Q: What does r²SCAN give for HfMoNiSi2 (I-4m2)?
A: The cell volume V is 149.8 Å³ and the number of formula units Z is 2.